Formula & Symmetry & Case & Functional & Result & experiment \\
\hline
InAl2Ga3PAs5 & Cm & - & TPSS & CBM effective mass 0.06 m_0 & - \\
ScGaAl$_{2}$S$_{6}$ & No. 15 & - & r2SCAN shifted to the HSE06 gap & index of refraction at 6° to the a-axis for a wavelength of 589 nm 2.57; refractive index at 589 nm for light polarized along b 2.59; n(589 nm) nearly ⊥ ab 2.66 & - \\
MnAuF$_{3}$ & No. 14 & - & r2SCAN+U & enthalpy of formation -2.18 eV per atom & - \\
CrB-type YGe & Cmcm & -0.8% biaxial strain in the (001) plane & GGA-PBEsol & lowest q = 0 optical phonon frequency ν$_{opt}$ (minus sign if imaginary) 111.4 cm⁻¹ & - \\
LaGeNO2 & Pmma & - & r2SCAN meta-GGA & ρ 7.451 g/cm3; average nearest-neighbour interatomic distance 2.054 Å; cell length a 5.486 Å; unit-cell edge length b 3.815 Å; c-axis length 5.486 Å; mean distance d$_{avg}$ of the 6 nearest atoms from the Ge site 1.935 Å & - \\
Ca$_{2}$ScTaN$_{4}$ & No. 10 & - & HSE06 hybrid DFT & computed minimum direct band gap 0.83 eV; computed band gap with SOC 0.83 eV; computed E$_{g}$^dir (with SOC) 0.83 eV & - \\
YbNbO4 & C2/c & - & r2SCAN and HSE06 & position of the strongest infrared absorption band 570 cm⁻¹; band strength A of the most intense IR absorption 1606 km/mol; total integrated IR intensity 6725 km/mol; highest longitudinal-optic (LO) polar mode frequency 856 cm⁻¹ & - \\
B1 magnesium selenide & - & [110], [001] shear strain component = +5.4% & SCAN+rVV10 & computed energy band gap 2.10 eV & unstrained MgSe (zinc blende, F-43m): band gap = 4.05 eV (300 K) \\
Dy$_{2}$MgSi$_{2}$ (310) surface & No. 127 & - & r2SCAN meta-GGA & electron work function 3.64 eV & - \\
ordered Mg$_{2.5}$Zn$_{0.5}$Cu$_{2}$ & No. 123 & - & r2SCAN meta-GGA & hyperbolic bandwidth 0.00 eV; mean interband ε″ (800–2500 nm) 30 & - \\
BaMn$_{2}$Ge$_{2}$ & No. 139 & - & r2SCAN meta-GGA & density of states at the Fermi energy 0.18 per eV per atom & - \\
Ba$_{7}$Zr(BO$_{3}$)$_{6}$ & No. 148 & beryllium incorporated on the boron sublattice, under the most favorable growth conditions for the defect & r2SCAN with HSE06 band edges & formation energy at the VBM for charge state +1 1.51 eV; formation energy at the VBM for charge state 0 1.99 eV; formation energy at the VBM for charge state -1 3.32 eV & - \\
Cs$_{2}$SrCaBr$_{6}$ & No. 225 & - & PET-MAD-S 1.6 (machine-learned potential) & bulk modulus K 20 GPa & - \\
Ca$_{2}$Cu$_{7}$Al$_{12}$ & No. 147 & - & r2SCAN meta-GGA & minimum Cu–Al interatomic distance 2.48 Å; minimum Ca–Cu interatomic distance 3.09 Å & - \\
Sc2Mg3Al2 & Cmmm & - & r2SCAN meta-GGA & product of resistivity and electron mean free path along the least favourable axis 37.3 ×10⁻¹⁶ Ω m² & - \\
BaAs2S4 & P1 & - & r2SCAN+rVV10 & V/N 27.1 Å^3/atom & - \\